At the DFT (r2SCAN) level, Ta3HfN4 (space group Pm-3m) shows a volume per atom of 11 Å³/atom.
According to DFT (r2SCAN), Zn5Ag5Ba2 (space group Pmmm) has a width of the energy range where the principal components of Re ε differ in sign of 0.00 eV and an average interband ε₂ between 800 and 2500 nm of 37.
According to HSE06+SOC, mobile electrons in Zr2TeS3 (space group C2/m) has a maximum power factor per unit relaxation time (PF/τ) for Seebeck magnitudes ≥ 100 μV/K at 300 K of 15 ×10¹⁰ W/(m K² s).
According to hybrid DFT (HSE06), Zn_Mg in Pd2PtY3Mg3 (space group P31m) (1 in 9) has a density of states N(E) averaged over approximately E_F ± 0.4 eV of 0.591 states/eV per atom.
At the PBE0 level, the F_O-La_Hf complex in ZrHfO4 (space group Pc) (an ordered alloy) shows a binding energy of the complex (positive = bound) for F_O^+ + La_Hf^0 → (F_O-La_Hf)^+ of 0.19 eV, a binding energy of the complex (positive = bound) for F_O^+ + La_Hf^- → (F_O-La_Hf)^0 of 0.34 eV, a binding energy of the complex (positive = bound) for F_O^0 + La_Hf^- → (F_O-La_Hf)^- of 0.34 eV and a binding energy of the complex (positive = bound) for F_O^- + La_Hf^- → (F_O-La_Hf)^2- of 0.40 eV.
According to r2SCAN+rVV10, ScPSe2S2 (space group P-1) has a modulus of rigidity (G) of 14.3 GPa, an E-modulus of 34.8 GPa, a lateral contraction ratio ν of 0.22, a ρ of 3.44 g cm⁻³, a bulk modulus (K) of 17.8 GPa and a universal anisotropy factor A_U of 3.7.
According to r2SCAN+rVV10, KSmS2(10-14) (R-3m) on top of ZnSe(110) (F-43m) has an ideal work of separation of 0.544 J m⁻², a closest atomic contact across the interface of 2.40 Å and an interface dipole potential step ΔV of -1.20 eV.
At the DFT (r2SCAN) level, Sc3ZrCo8 (space group R3m) shows a plasma frequency of 3.08 eV, a root mean square (RMS) electron velocity on the Fermi surface of 2.23 ×10⁵ m/s, a bulk resistivity × electron mean free path of 13.9 ×10⁻¹⁶ Ω m², a lowest plasma frequency ω_p of 2.89 eV, a maximum plasma frequency of 3.17 eV and a resistivity–mean free path product along the best axis of 13.2 ×10⁻¹⁶ Ω m².
According to DFT (r2SCAN), Y4Mg3Cu2 (space group C2/m) has a L* value of 78, an a* value of 1, a CIELAB b* of 7 and a metric chroma C*_ab of 7.
According to DFT (r2SCAN), Ru2PrB2 (space group Fddd) has a reflectance at a wavelength of 450 nm of 49 %, a reflectance at a wavelength of 550 nm of 51 %, a reflectance at a wavelength of 633 nm of 53 % and a reflectance at a wavelength of 650 nm of 53 %.
At the r2SCAN with HSE06 band edges level, TaIr3 on SiGe(110) (remark: this method failed its lab check) shows an E_c − E_F at the interface of 0.92 eV and an E_F − E_v at the interface of 0.12 eV.
According to r2SCAN+rVV10 shifted to the HSE06 gap, Al2MnTe4 (space group Fd-3m) has a linear absorption coefficient (direct transitions, 589 nm) of 4.1 per μm and an ideal PCE at 0.5 μm absorber thickness (direct transitions only) of 12.0 %.